Tc₂Fe₂Mg₂O₉ [P3̄c1, no. 165]; HSE06 hybrid DFT; volume: 10.3 Å³ per atom
PtPdHf₂ [Pmn2₁, no. 31]; r2SCAN meta-GGA; plasma frequency: 3.01 eV; rms Fermi velocity: 3.31 ×10⁵ m/s; resistivity times mean free path: 19.3 ×10⁻¹⁶ Ω m²; lowest plasma frequency: 2.96 eV; highest plasma frequency: 3.05 eV; resistivity times mean free path along best axis: 18.8 ×10⁻¹⁶ Ω m²
InMg₂N [Pmmn, no. 59]; r2SCAN meta-GGA; density: 4.43 g/cm³; cohesive energy: 3.21 eV/atom; states at Fermi level: 0.18 per eV per atom
rhombohedral La₂GeI₂(0001)/cubic GaSb(111)B junction, fit 2; r2SCAN+rVV10 with HSE06 band edges; valence offset (film less substrate): -0.207 eV; conduction offset (film less substrate): -0.185 eV
CdMnCr4S8 [F-43m]; r2SCAN shifted to the HSE06 gap; refractive index at long wavelengths: 2.75; electronic permittivity: 7.55; refractive index at 589 nm: 3.08; onset of direct absorption at 1 per μm: 2.40 eV; theoretical onset above band gap: 0.43 eV; onset of direct absorption at 10 per μm: 2.69 eV
Mn₈Sr₁₃O₃₀ [P1̄, no. 2]; r2SCAN+U; electron effective mass: 15.00 electron masses
Ni₄NdB [P6/mmm, no. 191]; r2SCAN meta-GGA; nearest neighbours (Ni–B): 2.04 Å; nearest neighbours (Ni–Ni): 2.49 Å; nearest neighbours (Nd–Ni): 2.89 Å
NbCuK₂S₄ [Fddd, no. 70]; r2SCAN+rVV10; energy above hull: 0.0 meV/atom; cohesive energy: 4.36 eV/atom; density: 2.94 g/cm³
UCeTl₂O₆ [Fm3̄m, no. 225]; r2SCAN meta-GGA; energy above hull: 53 meV/atom; cohesive energy: 5.72 eV/atom; density: 8.90 g/cm³; formation energy with spin-orbit coupling: -2.645 eV/atom
NbAu₃S₃Se [R3m, no. 160]; HSE06 hybrid DFT; formation energy: -0.43 eV per atom
AuCOCl [Cmcm]; HSE06 hybrid DFT; theoretical band gap: 3.25 eV
β-(Al0.125Ga0.875)2O3–β-AlIn0.5Ga0.5O3 heterointerface (substrate: β-(Al0.125Ga0.875)2O3(010)); a dielectric-dependent hybrid+SOC (remark: this method failed a lab check: barrier for holes); hole barrier from the first layer into the second: 0.082 eV
C40 VSi2 [P6222], (11-20) surface; r2SCAN meta-GGA; work function: 4.30 eV; vs observed: VSi2 (P6222): work function 3.2 eV (298 K)
UK₂I₂Cl₄ [C2/m, no. 12]; r2SCAN+U; formation energy: -1.93 eV per atom
K₂HOBr(100) surface [P2₁/m, no. 11], 6.3-Å-thick slab; HISS+SOC; surface electron affinity: 0.82 eV
PuBeRbSe₃ [P2₁/m, no. 11]; r2SCAN+rVV10; effective density of valence states at 300 K: 2.9e+20 per cm³; distance to the next valence band of its spin: 0.00 eV; distance to the valence top of the other spin: 1.25 eV